Simulation summary

Compound  Space group  Theory  Unit-cell volume [Å³]  Number of atoms in the cell
Sc2S3  Immm  DFT-r2SCAN  215.7  10